Computed values

1. Na4CaBi2 (space group P21/m), (001) surface: r²SCAN+rVV10 valence band maximum below the vacuum level 2.73 eV
2. RbPbIO6(10-10) surface (space group P6_322, no. 182), outermost layer Pb (out of PbI), subsurface 2 O, 2 O, I (out of PbI) and 2 O, from the bulk band edges: DFT-HSE06 valence band maximum below the vacuum level 7.06 eV
3. NaCrF6(101) surface (space group Pnma, no. 62), outermost layer F, subsurface 2 F and Na2Cr, from the bulk band edges: r²SCAN+U valence band maximum below the vacuum level 8.54 eV
4. Cs2Te3(011) surface (space group Pnma, no. 62): DFT-r2SCAN valence band maximum below the vacuum level 3.56 eV
5. Li7Nb8O24(001) surface (space group P1, no. 1), outermost layer O, subsurface O, O and 2 Nb, from the bulk band edges: DFT-HSE06 valence band maximum below the vacuum level 8.19 eV
6. ordered Cd0.5Zn0.5Te0.5Se0.5(001) surface (space group Cc, no. 9), outermost layer Cd (out of CdZn), subsurface TeSe, from the bulk band edges: DFT-HSE06 valence band maximum below the vacuum level 5.54 eV
7. CdAlSbS (space group R3m), (11-20) surface, 8.5 Å film: N12 valence band maximum below the vacuum level 5.00 eV
8. AgZn2InTe4(102) surface (space group I-42m, no. 121): r²SCAN+rVV10 valence band maximum below the vacuum level 5.35 eV
9. BaPr2ZnO5(102) surface (space group I4/mcm, no. 140), outermost layer Pr, subsurface O, from the bulk band edges: DFT-HSE06 (remark: 4f levels left out) valence band maximum below the vacuum level 4.89 eV
10. CaZnFe(AsO4)2(O2) (space group P-1, no. 2), (001) face, outermost layer a half layer of CaO2, subsurface As, from the bulk band edges: r²SCAN+U valence band maximum below the vacuum level 6.60 eV
11. K2MnCl4Br2(101) surface (space group I4/mmm, no. 139), 22.6 Å thick: vdW-DF2 valence band maximum below the vacuum level 6.72 eV
12. BaSrTeSe (space group R3m), (10-11) surface, ending in half a plane of Ba over Te, from the bulk band edges: DFT-HSE06 valence band maximum below the vacuum level 4.31 eV
13. YPtSb(100) surface (space group F-43m, no. 216), outermost layer Pt, subsurface YSb, from the bulk band edges: DFT-r2SCAN valence band maximum below the vacuum level 4.19 eV
14. ordered Hg0.5Zn0.5S(30-1) surface (space group Cm, no. 8), outermost layer S, subsurface Hg2Zn2S3, from the bulk band edges: DFT-HSE06 valence band maximum below the vacuum level 6.33 eV
15. LiCa3OsO6(10-11) surface (space group R-3c, no. 167), outermost layer a half layer of LiCa, subsurface O, from the bulk band edges: DFT-r2SCAN valence band maximum below the vacuum level 4.05 eV
16. ordered Cd0.6Hg0.4S0.2Te0.8(11-20) surface (space group R3m, no. 160), 4.5 Å thick: DFT-PBEsol valence band maximum below the vacuum level 5.31 eV
17. La5MnOs3O16(010) surface (space group P-1, no. 2), outermost layer 2 O, subsurface 2 O and OsO, from the bulk band edges: r²SCAN+U valence band maximum below the vacuum level 5.76 eV
18. HgGa2Se2 (space group R-3m), (0001) surface, ending in half a plane of Hg over Se, from the bulk band edges: DFT-HSE06 valence band maximum below the vacuum level 5.71 eV
19. Sr5Ge2N6(001) surface (space group C2/c, no. 15), outermost layer Sr, subsurface N, from the bulk band edges: DFT-HSE06 valence band maximum below the vacuum level 2.66 eV
20. AgInCr4Se8(100) surface (space group F-43m, no. 216), outermost layer a half layer of Ag, subsurface 2 Se, from the bulk band edges: DFT-r2SCAN valence band maximum below the vacuum level 5.51 eV
21. In2Se2S(101) surface (space group I4_1md, no. 109), outermost layer a half layer of In, subsurface S, from the bulk band edges: DFT-HSE06 valence band maximum below the vacuum level 6.68 eV
22. HgAs2(0001) surface (space group P-3m1, no. 164), outermost layer a half layer of Hg, subsurface As, from the bulk band edges: r²SCAN+rVV10 valence band maximum below the vacuum level 4.71 eV
23. delafossite YbAgO2(01-12) surface, outermost layer O, subsurface YbAg, from the bulk band edges: DFT-r2SCAN valence band maximum below the vacuum level 5.07 eV
24. Ca2La2O5(110) surface (space group Cmce, no. 64): DFT-r2SCAN valence band maximum below the vacuum level 4.56 eV